TlAgSe (space group Pnma, orthorhombic), (010) biaxial strain, ε = -0.8%
functional: hybrid DFT (HSE06)
longest Ag–neighbour distance in the first coordination sphere: 2.973 Å
(010) out-of-plane strain: 0.875 %